SevenNet-0 (machine-learned potential) predicts that tetragonal BaO₂ [I4/mmm] has a lowest zone-center optical phonon frequency (negative if imaginary) of 162.7 1/cm.

PBEsol gives cubic BaF2 [Fm-3m] a lowest zone-center optical phonon frequency (negative if imaginary) of 183.5 1/cm, an isotropic average of the lattice thermal conductivity tensor at room temperature of 6.606 W/(m·K) and an average κ_L at room temperature (isotopically pure) of 6.621 W/(m·K). As measured, it has a thermal conductivity of 12 W/(m K) (fluorite, 300 K).